Calculated properties

We ran AM05 on HfFeZn2Ag2 (space group P-4m2) (superlattice with a 2 + 2 repeat) and found that its density of states within about 0.4 eV of the Fermi energy is 0.777 states/eV per atom, its spin polarization P close to the Fermi level is -62.94 % and its largest atomic spin magnetic moment is 2.368 μ_B. When AgSn4 (space group C2/m) is calculated with hybrid DFT (HSE06), the density of states within about 0.4 eV of the Fermi energy is 0.388 states/eV per atom.